* AlGeTe [R-3m]: r2SCAN+D4 interlayer slip barrier per unit area 1.23 meV/Å²